Computed values

Crystal  Symmetry  System  Theory  Result  experiment
Sc2I3  C2/m, No. 12  neutral missing Sc atom (4-fold site), 30 atoms/cell  HSE06+D3(BJ)  computed widest gap in the density of states around EF 0.584 eV; computed highest occupied to lowest unoccupied eigenvalue gap 0.584 eV; net spin magnetic moment per cell 3 μB; largest atomic spin magnetic moment 0.343 μB  -
AgZnGaS3  Cm, No. 8  -  r2SCAN  computed widest gap in the density of states around EF 1.267 eV; computed highest occupied to lowest unoccupied eigenvalue gap 1.267 eV  -
geikielite (MgTiO3)  -  Cu atom occupying a Ti lattice site, 12.5% Cu doping  r2SCAN  computed widest gap in the density of states around EF 2.434 eV; computed highest occupied to lowest unoccupied eigenvalue gap 0.000 eV  undoped MgTiO3 (R-3): band gap 3.7 eV (298 K)
ordered Hg0.625Zn0.375Te  P1, No. 1  -  HSE06  computed widest gap in the density of states around EF 0.576 eV; computed highest occupied to lowest unoccupied eigenvalue gap 0.576 eV  -